DFT results

Crystal	Space group	Theory	Result
cubic La2O3	Ia-3	PBE	volume of the unit cell (Z = 16) 1491 Å³
Li2Ti3Pt2AuIn3	I-4m2, tetragonal	HSEsol	volume of the unit cell (Z = 2) 365.6 Å³; volume per atom 16.62 Å³
NaFeO(SeO3)	Pbca, orthorhombic	r²SCAN+U+rVV10	volume of the unit cell (Z = 8) 711.2 Å³
Hf8Co2MgAg	I4/mmm, tetragonal	optPBE-vdW	volume of the unit cell 471.0 Å³; number of formula units Z 2
TaNbNi	Fmmm	PBEsol	volume of the unit cell (24 atoms) 365.7 Å³
Ga2Al3P3As2	R3m	PBEsol	volume of the unit cell (hexagonal axes) 638.4 Å³; number of formula units Z 3; volume per atom 21.28 Å³
NaLaSe2	Fd-3m, cubic	PBE	volume of the unit cell 1864 Å³; number of formula units Z 16; volume per atom 29.13 Å³
CsPbCl3	Amm2, orthorhombic	PET-MAD-S 1.6 (machine-learned potential)	volume of the unit cell (20 atoms) 711.9 Å³; volume per atom 35.59 Å³
antifluorite Na2Se	Fm-3m	PBEsol	volume of the unit cell 311.4 Å³; number of formula units Z 4
SnGeSi2O8	C2, monoclinic	PBE	volume of the unit cell 390.4 Å³; number of formula units Z 2
TlAgS	Pnma, orthorhombic	r2SCAN	volume of the unit cell 291.7 Å³; number of formula units Z 4
Ru2IrCuAl2	F222, orthorhombic	r²SCAN+SOC	volume of the unit cell (Z = 4) 340.6 Å³